We ran r2SCAN+rVV10 on C10H8Cl2N2OPb (space group C2) and found that its electron mass within layers is 5.6 m_e, its electron density of states mass is 4.8 m_e, its effective density of conduction states at 300 K is 2.6e+20 per cm³, its distance to the next conduction band is 0.03 eV, its hole mass is 13 m_e and its hole mass within layers is 8.5 m_e. When Fe2P-type Pd2Ge is calculated with r2SCAN+D4, the lattice constant a is 6.661 Å and the lattice constant c is 3.492 Å. Experiment gives Pd2Ge (P-62m) a = 6.712, c = 3.408 Å (Fe2P type).